Simulation summary

We ran r2SCAN on PrMg₈Pt (space group No. 83) and found that its cell volume V is 224.2 Å³, its number of atoms in the cell is 10 and its volume per atom is 22.42 Å³.